Calculated properties

BEEF-vdW predicts that the potassium lanthanum bromide KLaBr4 [P4/mmm] has a conventional cell volume of 215.2 Å³ and a number of formula units Z of 1.
PBEsol predicts that the yttrium boride YB6 [Pm-3m] has a conventional cell volume of 67.76 Å³ and a number of atoms in the cell of 7.